r2SCAN gives OsPd11Au4Sn16 (space group C2/m) a total spin moment of 0.00 μB/formula unit.

r2SCAN predicts that Na2Zn17 (space group R-3m) has a total spin moment of 0.00 μB/formula unit.

r2SCAN+rVV10 gives K3USn2Se6 (space group C2/m) a total spin moment of 0.00 μB/formula unit.

vdW-DF-C09 gives FePt8 (space group I4/mmm) a total spin moment of 4.94 μB/formula unit.

PBE gives K2NiF4-type Sr2RuO4 a total spin moment of 0.38 μB/formula unit.

LDA gives Ba2IrScO6 (space group Fm-3m) (remark: doubtful: a missing or small moment may come from starting with too little spin, or none) a total spin moment of 0.00 μB/formula unit.

r2SCAN+rVV10 gives Zn2PI (space group I-42d) a total spin moment of 0.00 μB/formula unit.

LDA+U gives O'3-NaNiO2 (space group C2/m) (remark: not the ground state) a total spin moment of 0.00 μB/formula unit.

HSE06 predicts that Föppl-structure Li2O2 has a total spin moment of 0.00 μB/formula unit.

r2SCAN+rVV10 gives BaCl4 (space group I41/amd) a total spin moment of 0.00 μB/formula unit.

r2SCANh predicts that Zn2GeSiP4 (space group I-4) has a total spin moment of 0.00 μB/formula unit.

PBE+U gives VInB2O6 (space group R-3) (remark: another spin order may be lower) a total spin moment of 2.0 μB/formula unit.

LAK gives CaMnWO6 (space group P312) (remark: another spin order may be lower) a total spin moment of 3.00 μB/formula unit.

r2SCAN+rVV10 predicts that TlSbS2 (space group C2/c) has a total spin moment of 0.00 μB/formula unit.

r2SCAN gives MoMnFeAl (space group F-43m) a total spin moment of 0.00 μB/formula unit.

HSE06+D3 gives rhombohedral YOF a total spin moment of 0.00 μB/formula unit.